Simulation summary

Within r²SCAN+U, Nb4VO12 in P1, #1 (remark: the magnetic order is undecided) is found to have a maximum local moment m_max of 0.76 μ_B, a μ_0M_s of 0.05 T and an energy by which FM order is favored over the best competing order of 0.0 meV per magnetic atom.
Within r2SCAN meta-GGA, BaAu in Fm-3m, #225 is found to have a formation energy from the elements of -0.8 eV/atom.